Simulation summary

- Pd₂ScYMg in I4̄m2: HSE conventional cell volume 211.8 Å³, number of atoms in the cell 10